{"formula": "CeNi5B2", "sg": "Immm", "xc": "r2SCAN", "energy above hull [meV/atom]": 39, "cohesive energy [eV/atom]": 5.34, "states at Fermi level [per eV per atom]": 0.54, "unenhanced Sommerfeld coefficient [mJ/(mol K²)]": 10.24, "density [g/cm³]": 8.45}